{"formula": "AsIn₆P₅", "sg": "P31m", "xc": "PBEsol", "Vickers hardness HV from an empirical formula [GPa]": 4.657, "isotropic aggregate VP [km s⁻¹]": 4.632, "polycrystalline transverse sound velocity [km s⁻¹]": 2.503, "Debye temperature ΘD from the average sound velocity [K]": 281.4}